{"formula": "Ba3NaIrO6 (K4CdCl6 type, R-3c, hexagonal axes, 66 atoms per cell)", "source": "lab-measured", "cell volume V [Å³]": 1058}
{"formula": "U3Bi4 (Th3P4 type, I-43d, 28 atoms per cell)", "source": "lab-measured", "cell volume V [Å³]": 822.4}